Calculated properties

Al3In3N5Sb (Cm, #8); PBEsol; cell volume V (24 atoms): 358.7 Å³
LaPb2PS6 (C2/m, #12); PET-MAD-S 1.6 (machine-learned potential); cell volume V (20 atoms): 481.2 Å³
γ-GaSe; rev-vdW-DF2; cell volume V (hexagonal axes, 12 atoms): 298.9 Å³
CaNiPdP2 (I-4m2); r2SCAN; cell volume V (Z = 2): 154.4 Å³; volume per atom: 15.44 Å³
Ge5Se4Te (Immm, #71); PET-OMat-S (machine-learned potential); cell volume V: 472.9 Å³; number of formula units Z: 2
Heusler AlCo2Nb; PBEsol; cell volume V (16 atoms): 204.9 Å³
SnPbTe2 (R3m, #160); optB88-vdW; cell volume V (hexagonal axes): 420.3 Å³; number of atoms in the cell: 12
GaMnCuS3 (Cm, #8); r2SCAN; cell volume V (Z = 2): 234.1 Å³
In2Pd4Hf3 (P-3m1, #164); r2SCAN; cell volume V (9 atoms): 162.3 Å³
ThNa2Br5Cl (Cm, #8); r²SCAN+D3(BJ)-ATM; cell volume V (18 atoms): 587.4 Å³
Pt3S4 (C2/m, #12); rev-vdW-DF2; cell volume V: 240.2 Å³; number of formula units Z: 2
ZrW2TiSi4 (Pmm2, #25); PET-MAD-S 1.6 (machine-learned potential) (remark: doubtful: it relaxed to a cell whose proportions differ from the given one's by over 8%); cell volume V: 128.9 Å³; number of formula units Z: 1; volume per atom: 16.12 Å³
H6Si2O (P21); r²SCAN+D4; cell volume V (Z = 2): 217.4 Å³; volume per atom: 12.08 Å³
WTeO6 (Imma, #74); r2SCAN; cell volume V (Z = 4): 521.9 Å³
Li2Si2O5 (C222_1, #20); r2SCAN; cell volume V (36 atoms): 384.1 Å³
ordered Cd0.5Zn0.25Hg0.25Te (Pm, #6); HSE06; cell volume V: 269.6 Å³; number of atoms in the cell: 8
CoMgTb2O6 (P2_1/c, #14); r²SCAN+U; cell volume V (20 atoms): 215.0 Å³
Ag2SbTe2Se (Cmc21); r2SCAN; cell volume V (24 atoms): 737.9 Å³
SnAl (C2/m, #12); PBE; cell volume V (Z = 4): 186.5 Å³
CuSrOSe (Cmcm, #63); PBE; cell volume V: 338.6 Å³; number of formula units Z: 4
Al6As5N (P31m, #157); r²SCAN+rVV10; cell volume V (12 atoms): 240.1 Å³
cubic BaF2 (Fm-3m, #225); PBEsol; cell volume V (12 atoms): 234.4 Å³; volume per atom: 19.53 Å³
Fe5CuN4 (P1, #1); r2SCAN; cell volume V (Z = 4): 424.8 Å³; volume per atom: 10.62 Å³
Bi2Ir (P31m, #157); r2SCAN; cell volume V (Z = 3): 238.7 Å³